PBEsol gives CoPd4In5 [P4/mmm] a unit cell volume (10 atoms) of 166.3 Å³ and a volume per atom of 16.63 Å³. MACE-MPA-0 (machine-learned potential) predicts that cubic SrHfO3 [Pm-3m] has a unit cell volume (5 atoms) of 70.99 Å³. vdW-DF-cx gives RhTeBr [R-3m] a unit cell volume (hexagonal axes) of 431.8 Å³ and a number of formula units Z of 6. r2SCAN predicts that ZrSnO4 [I-4m2] has a unit cell volume of 169.5 Å³ and a number of formula units Z of 2. revPBE predicts that CdZnO2 [P3m1] has a volume of the unit cell of 180.0 Å³ and a number of formula units Z of 3. PBE gives PbSnTe2 [R-3m] a cell volume V (hexagonal axes, 12 atoms) of 410.1 Å³. r2SCAN predicts that PrZn3MnN4 [P21/m] has a unit cell volume of 446.4 Å³ and a number of atoms in the cell of 36. r2SCAN predicts that Sr8CuNiFe2Ge4O24 [P4mm] has a volume of the unit cell of 441.6 Å³ and a number of atoms in the cell of 40. PBE predicts that SrF2 [Pmc21] has a unit cell volume of 106.8 Å³ and a number of formula units Z of 2. r2SCAN predicts that K2MgH4 [I4/mmm] has a cell volume V (Z = 2) of 217.7 Å³. PET-MAD-S 1.6 (machine-learned potential) gives Rh2O3(II)-type Ga2O3 a unit cell volume of 188.0 Å³, a number of formula units Z of 4 and a volume per atom of 9.399 Å³. r2SCAN gives Hf2Ti3NbN6 [C2/m] a cell volume of 251.3 Å³ and a number of formula units Z of 2.